Formula & Space group & Functional & Result \\
\hline
RbWN2F & P4/mmm & PET-MAD-S 1.6 (machine-learned potential) & volume of the conventional unit cell 67.82 Å³; number of atoms in the cell 5 \\
monoclinic AlB$_{5}$N$_{3}$P$_{3}$ & C2 & PBE+D3(BJ) & volume of the unit cell (24 atoms) 347.7 Å³ \\
monoclinic HgMg$_{5}$S$_{6}$ & C2/c & DFT-r2SCAN & unit cell volume (Z = 4) 875.0 Å³ \\
orthorhombic WTaS$_{4}$ & Pmmn & rVV10 & cell volume V (12 atoms) 231.9 Å³ \\
half-Heusler zirconium nickel tin & - & PET-OMATPES (a learned potential that was trained on r2SCAN), at its own relaxed structure and not DFT's & unit cell volume (Z = 4) 228.8 Å³ \\
tetragonal Hf$_{2}$GeSiO$_{8}$ & I$\bar{4}$m2 & DFT-PBEsol & unit-cell volume 266.4 Å³; number of atoms in the cell 24 \\
cubic AlHfOs$_{2}$ & Fm$\bar{3}$m & DFT-r2SCAN & cell volume 246.2 Å³; number of atoms in the cell 16 \\
tetragonal ThHfF$_{8}$ & I$\bar{4}$m2 & CAM-B3LYP+SOC & unit cell volume (Z = 2) 283.7 Å³ \\